Computed values

γ-CuBr; PBEsol, with HSE06's band energies; acoustic phonons' share of the electrons' resistance, to the nearest 5% 5 %; momentum relaxation time of electrons 31 fs; electron mobility from full matrix elements, along the best axis 220 cm²/(V s); size of the Seebeck coefficient with 10¹⁸ electrons per cm³, by that model 300 μV/K; electrons' density-of-states mass on HSE06's bands 0.23 mₑ; acoustic phonons' share of the holes' resistance, to the nearest 5% 5 %